Computed values

We ran DFT-PBEsol on AuInSn (F-43m) and found that its unit cell volume is 287.7 Å³ and its number of formula units Z is 4.

We ran PBEsol+D3 on lithium bismuthide (#194) and found that its unit cell volume (8 atoms) is 158.7 Å³.

We ran r²SCAN+rVV10 on PtNi₃S₆ (#146) and found that its unit cell volume (hexagonal axes) is 459.9 Å³ and its number of formula units Z is 3.

We ran DFT-PBEsol on Hf₂ZnC (#63) and found that its unit cell volume is 244.8 Å³, its number of formula units Z is 4 and its volume per atom is 15.30 Å³.

We ran DFT-r2SCAN on TiMnRh₄Zn₂ (#123) and found that its unit cell volume (8 atoms) is 109.4 Å³.

When TaNbC₂ (#187) is calculated with DFT-r2SCAN, the unit cell volume is 52.89 Å³, the number of formula units Z is 1 and the volume per atom is 13.22 Å³.

When YPb3 (Pm-3m) is calculated with DFT-r2SCAN, the unit cell volume is 114.8 Å³ and the number of atoms in the cell is 4.

We ran DFT-PBEsol on FeCo₄Cu₃ (#47) and found that its unit cell volume (Z = 1) is 86.84 Å³.

When silicon carbide (#173) is calculated with DFT-r2SCAN, the unit cell volume (Z = 38) is 794.2 Å³.

We ran r²SCAN+U+rVV10 on CuRh₂O₆ (#58) and found that its unit cell volume is 181.3 Å³, its number of atoms in the cell is 18 and its volume per atom is 10.07 Å³.

When Zr2C (P-3m1) is calculated with PET-OMat-S (machine-learned potential), the unit cell volume is 52.14 Å³ and the number of formula units Z is 1.

We ran PET-MAD-S 1.6 (machine-learned potential) on CaZn₄Se₄Te (#44) and found that its unit cell volume is 521.7 Å³, its number of formula units Z is 2 and its volume per atom is 26.08 Å³.

We ran DFT-PBEsol on TeO3 (Pnma) and found that its unit cell volume is 191.4 Å³, its number of formula units Z is 4 and its volume per atom is 11.96 Å³.

When TaVMn₂Co₄ (#123) is calculated with DFT-PBEsol, the unit cell volume is 96.24 Å³, the number of formula units Z is 1 and the volume per atom is 12.03 Å³.

We ran DFT-r2SCAN on WC-type tantalum carbide and found that its unit cell volume is 23.10 Å³ and its number of formula units Z is 1.

When Hf₃MoC₄ (#65) is calculated with DFT-r2SCAN, the unit cell volume (16 atoms) is 189.4 Å³.